{"formula": "ZnAl2Te4", "sg": "I-4", "xc": "DFT-r2SCAN", "density [g/cm³]": 4.811, "mean distance to the nearest neighbour [Å]": 2.641, "lattice constant a [Å]": 6.043, "lattice constant c [Å]": 11.90, "mean distance from the Zn site to its 4 nearest neighbours [Å]": 2.666, "experiment": "density = 4.95 g/cm³ (defect chalcopyrite (uncertain)), a = 5.904, c = 12.05 Å (defect chalcopyrite, 298 K, structure type marked uncertain)"}
{"formula": "Cs2TiSnW2O8(AsO4)2", "sg": "P1", "xc": "DFT-r2SCAN", "shear modulus [GPa]": 16, "Young's modulus [GPa]": 40}
{"formula": "SnO2", "sg": "C2/m", "xc": "r2SCAN+D3(BJ)", "mean electronic relative permittivity": 3.782, "long-wavelength refractive index (mean over directions)": 1.945, "experiment": "SnO2 (P42/mnm): electronic permittivity = 4.1 (approximate value), refractive index = 2 (mean index)"}
{"formula": "RaFeO2Br", "sg": "Cmcm", "xc": "r2SCAN+U", "electron density of states mass [m_e]": 4.0, "effective density of conduction states at 300 K [per cm³]": 2e+20, "distance to the next conduction band of its spin [eV]": 0.06, "hole mass [m_e]": 1.7, "hole density of states mass [m_e]": 5.0, "effective density of valence states at 300 K [per cm³]": 2.8e+20}
{"formula": "Sc5Al3", "sg": "P4/mmm", "case": "Sc_Al^0 defect (site 1 of 2), 32-atom supercell", "xc": "DFT-r2SCAN", "density of states within about 0.4 eV of the Fermi level [states/eV per atom]": 0.897}
{"formula": "TaBTe", "sg": "R-3m", "xc": "rVV10", "lowest optical phonon at the zone centre (negative if imaginary) [cm⁻¹]": 72.55}
{"formula": "V3Mn2ReCo3Pt3", "sg": "P-1", "xc": "DFT-r2SCAN", "remark": "doubtful", "net moment [μB per atom]": 0.6}
{"formula": "LaZnInS3", "sg": "Pnma", "xc": "DFT-r2SCAN", "mean on site force constant (La) [N/m]": 109, "mean on site force constant (Zn) [N/m]": 91, "mean on site force constant (In) [N/m]": 23, "mean on site force constant (S) [N/m]": 88}
{"formula": "Cu2InAlSe4", "sg": "I-4", "xc": "DFT-r2SCAN", "elastic constant (C11) [GPa]": 88.2, "elastic constant (C12) [GPa]": 54.2, "elastic constant (C13) [GPa]": 56.0, "elastic constant (C33) [GPa]": 88.7, "elastic constant (C44) [GPa]": 37.0, "elastic constant (C66) [GPa]": 36.4}
{"formula": "defect chalcopyrite cadmium aluminum selenide", "sg": "I-4", "case": "absolute temperature 600 K", "xc": "r2SCAN+rVV10", "median free path (heat carriers) [nm]": 42, "median speed (heat carriers) [km/s]": 2.1, "median lifetime (heat carriers) [ps]": 18}
{"formula": "Sr2Fe3O3Se2", "sg": "Pbam", "case": "(010) facet, outermost layer Se, subsurface Sr", "xc": "DFT-r2SCAN", "tensile surface stress averaged over directions [N/m]": 0.7}
{"formula": "Cs2SrCuCl6", "sg": "I4/mmm", "xc": "r2SCAN+rVV10", "nearest neighbours (Cu–Cl) [Å]": 2.31, "nearest neighbours (Sr–Cl) [Å]": 2.79, "nearest neighbours (Cs–Cl) [Å]": 3.63}
{"formula": "GdCuO3", "sg": "R-3c", "xc": "DFT-r2SCAN", "largest spin moment within a sphere [μB]": 6.86, "mean spin splitting in the top 1 eV of filled states [eV]": 0.019, "mean spin splitting in the bottom 1 eV of empty states [eV]": 0.012}
{"formula": "Mn3Ni", "sg": "P63/mmc", "xc": "r2SCAN + SOC", "orbital moments (spins along b, Ni) [μB]": 0.015, "orbital moments (spins along c, Ni) [μB]": 0.020}
{"formula": "Pb2CuO2Cl2", "sg": "I4/mmm", "xc": "r2SCAN+U+rVV10", "quadrupole coupling size (Cl) [MHz]": 1.51, "highest NQR line (Cl) [MHz]": 0.753}
{"formula": "SnB2O3F2", "sg": "P31m", "case": "O_F defect, at the allowed chemical potentials that minimize its formation energy", "xc": "r2SCAN+rVV10 with HSE06 band edges", "formation energy with Fermi level in mid gap [eV]": 0.25}
{"formula": "Sc2TaN3", "sg": "Pnma", "xc": "DFT-r2SCAN", "daylight through a 10 nm film [%]": 76, "width of hyperbolic range [eV]": 0.00, "mean interband ε2 from 800 to 2500 nm": 20}
{"formula": "LuNiAl", "sg": "P-62m", "xc": "DFT-r2SCAN", "states at the Fermi level [per eV per atom]": 0.66}
{"formula": "Ni5Si3", "sg": "P63/mcm", "xc": "DFT-r2SCAN", "interband ε2 (3 eV)": 10, "interband ε2 (5 eV)": 8.6}
{"formula": "CaGaSi", "sg": "P63/mmc", "xc": "DFT-r2SCAN", "plasma frequency [eV]": 3.77, "rms Fermi velocity [×10⁵ m/s]": 6.04, "resistivity times mean free path [×10⁻¹⁶ Ω m²]": 21.6, "lowest plasma frequency [eV]": 2.49, "highest plasma frequency [eV]": 4.26, "resistivity times mean free path along best axis [×10⁻¹⁶ Ω m²]": 17.0}
{"formula": "Ta6Ru7", "sg": "P-1", "xc": "DFT-r2SCAN", "density [g/cm³]": 14.60, "energy above competing phases [meV/atom]": 46, "cohesive energy [eV/atom]": 7.44, "states at Fermi level [per eV per atom]": 0.43}
{"formula": "monoclinic hafnium(IV) oxide", "case": "Li_i-La_Hf complex", "xc": "DFT-r2SCAN", "remark": "some electrons of La_Hf–Li_i(-2) may be the host's own; some electrons of Li_i(-1) may be the host's own", "binding energy (positive if they attract) (La_Hf(-1) + Li_i(-1) → La_Hf–Li_i(-2)) [eV]": 0.05}
{"formula": "CuRhF4", "sg": "Cmmm", "xc": "r2SCAN+D3(BJ)", "lowest optical phonon at the zone centre (negative if imaginary) [cm⁻¹]": -59.69}
{"formula": "Mg2AsN3", "sg": "Cmc21", "xc": "DFT-HSE06", "calculated band gap [eV]": 4.1}
{"formula": "RbNaSe", "sg": "P4/nmm", "xc": "r2SCAN+rVV10 shifted to the HSE06 gap", "onset of direct absorption at 1 per μm [eV]": 3.06, "calculated onset above band gap [eV]": 0.09, "onset of direct absorption at 10 per μm [eV]": 4.02, "direct absorption at 589 nm [per μm]": 0.00, "efficiency of an ideal solar cell 0.5 μm thick by direct absorption [%]": 3.7}
{"formula": "SrBi2HfO6", "sg": "R3", "case": "P = 9 GPa", "xc": "DFT-r2SCAN", "remark": "without LO-TO splitting", "top optical phonon [cm⁻¹]": 668}
{"formula": "orthorhombic Pt2Ge3(100)/hexagonal Zr(10-10)", "xc": "r2SCAN+rVV10", "shortest distance across [Å]": 2.58}
{"formula": "Y3Sb on amorphous HfO2", "xc": "DFT-r2SCAN", "remark": "a learned potential made the glass", "work function of the parted electrode [eV]": 2.978}
{"formula": "Hf4CO", "sg": "Imma", "xc": "DFT-PBEsol", "density of states within about 0.4 eV of the Fermi level [states/eV per atom]": 0.613, "energy relative to the Cmmm structure [meV/atom]": 61.94}
{"formula": "ZnPSeS2", "sg": "C2/m", "xc": "r2SCAN+rVV10", "elastic constant (C44) [GPa]": 5.6, "elastic constant (C55) [GPa]": 6.9, "elastic constant (C66) [GPa]": 35.5, "elastic constant (C15) [GPa]": 3.1, "elastic constant (C25) [GPa]": -1.9, "elastic constant (C35) [GPa]": -1.1}
{"formula": "Sr3Al2ZrO9", "sg": "P-3m1", "xc": "DFT-HSE06", "sizes of the largest moments within atomic spheres (O) [μB]": 0.38}
{"formula": "TbZn3P3", "sg": "P63/mmc", "xc": "DFT-r2SCAN", "energy of formation [eV per atom]": -0.8}